{"formula": "Cl6 Pb1 Sn1", "sg": "R3", "xc": "PBEsol+D3(BJ)", "unit-cell volume (hexagonal axes) [Å³]": 648.4, "number of atoms in the cell": 24, "volume per atom [Å³]": 27.02}
{"formula": "Mo8 O21", "sg": "R-3m", "xc": "r2SCAN+U", "volume of the conventional unit cell (hexagonal axes, Z = 3) [Å³]": 1498, "volume per atom [Å³]": 17.22}
{"formula": "WNi3MgZn", "sg": "I4/mmm", "xc": "MACE-MPA-0 (machine-learned potential)", "conventional cell volume [Å³]": 314.5, "number of atoms in the cell": 24}
{"formula": "Bi3 S6 Y1", "sg": "R-3", "xc": "r2SCAN+rVV10", "unit cell volume (hexagonal axes) [Å³]": 1644, "number of atoms in the cell": 60}
{"formula": "Ge1 Si3", "sg": "P3m1", "xc": "GFN1-xTB (tight binding)", "unit-cell volume [Å³]": 271.0, "number of atoms in the cell": 12}
{"formula": "BaU2O7 (barium diuranate)", "sg": "I4/mmm", "xc": "r2SCAN+U", "unit-cell volume [Å³]": 298.0, "number of formula units Z": 2}
{"formula": "CuAl3Sb2Te2", "sg": "P-4m2", "xc": "r²SCAN", "unit-cell volume (8 atoms) [Å³]": 227.4, "volume per atom [Å³]": 28.43}
{"formula": "Mn2 Nb3 Pd1", "sg": "P4/mmm", "xc": "HISS", "cell volume V (6 atoms) [Å³]": 89.57}